DFT results

MACE-MPA-0 (machine-learned potential) predicts that La$_5$AsP$_3$Sb (Cm, monoclinic) has a unit cell volume of 590.5 Å³ and a number of formula units Z of 2. DFT-PBEsol predicts that Ag$_3$TeS$_3$ (P2$_1$/m, monoclinic) has a unit cell volume (14 atoms) of 308.1 Å³. r²SCAN+rVV10 gives Rb$_2$Zn$_3$Se$_4$O$_{12}$ (P2$_1$/c, monoclinic) a cell volume (84 atoms) of 1418 Å³ and a volume per atom of 16.88 Å³. DFT-PBEsol gives K4Pd2S5O (Cm) a cell volume (24 atoms) of 509.2 Å³ and a volume per atom of 21.22 Å³. r²SCANh predicts that CrNa$_2$F$_4$ (P2$_1$/c, monoclinic) has a cell volume (Z = 2) of 175.8 Å³ and a volume per atom of 12.56 Å³. r²SCAN+U+rVV10 predicts that cubic caesium manganese chloride has a unit-cell volume of 132.1 Å³ and a number of atoms in the cell of 5. DFT-r2SCAN gives FeNiNaO$_4$ (Pm, monoclinic) a volume of the unit cell (14 atoms) of 156.8 Å³. r²SCAN+rVV10 gives Ti2CdBr4 (C2/m) a cell volume of 388.0 Å³ and a number of atoms in the cell of 14. DFT-r2SCAN gives Sn6CuAg5 (R-3) a cell volume (hexagonal axes) of 808.0 Å³, a number of formula units Z of 3 and a volume per atom of 22.45 Å³. DFT-PBEsol gives NbZrGe (P4/nmm, tetragonal) a cell volume V of 109.3 Å³, a number of atoms in the cell of 6 and a volume per atom of 18.22 Å³. PET-MAD-S 1.6 (machine-learned potential) predicts that WHfCs$_2$Cl$_6$ (P$\bar{3}$m1, trigonal) has a conventional cell volume of 272.9 Å³ and a number of formula units Z of 1. DFT-HSE06 predicts that SnGaZn$_2$Zr$_2$ (P$\bar{6}$m2, hexagonal) has a conventional cell volume (6 atoms) of 110.6 Å³. DFT-r2SCAN predicts that SnGaMg$_4$ (P4/mmm, tetragonal) has a volume of the unit cell of 143.8 Å³ and a number of formula units Z of 1. r²SCAN+rVV10 predicts that K$_2$P$_2$S$_6$ (Immm, orthorhombic) has a volume of the conventional unit cell (20 atoms) of 503.6 Å³ and a volume per atom of 25.18 Å³. DFT-r2SCAN predicts that W$_5$Ta$_2$ (I4/mmm, tetragonal) has a conventional cell volume of 230.1 Å³ and a number of formula units Z of 2. r²SCAN+U predicts that CoAu2F8 (P21/c) has a unit cell volume (Z = 2) of 308.0 Å³.